First-principles data

Calculations on Nb2SiSe2 (space group P6_3/mmc, No. 194) with r2SCAN yield a unit cell volume (Z = 2) of 200.0 Å³.
With PBE, we obtain for PbI2 (space group P2_1/c, No. 14) a unit cell volume (Z = 4) of 533.5 Å³.
Calculations on In3Zr6N4 (space group P-6m2) with r2SCAN yield a unit cell volume (13 atoms) of 213.5 Å³.
With PET-OMAD-S (machine-learned potential), we obtain for HfWO5 (space group Pmn2_1, No. 31) a unit cell volume of 197.4 Å³ and a number of formula units Z of 2.
Calculations on NaAlSeS (space group Pna21) with r2SCAN yield a unit cell volume of 389.6 Å³ and a number of formula units Z of 4.
Calculations on Ba3As2S8 (space group P-3m1, No. 164) with r2SCAN+rVV10 yield a unit cell volume of 343.8 Å³, a number of formula units Z of 1 and a volume per atom of 26.45 Å³.
With optB88-vdW, we obtain for ordered Hf0.5Zr0.5O2 (space group I-4m2, No. 119) a unit cell volume of 172.8 Å³, a number of atoms in the cell of 12 and a volume per atom of 14.40 Å³.
With PBEsol, we obtain for LiRhCuBi (space group F-43m, No. 216) a unit cell volume (Z = 4) of 252.8 Å³.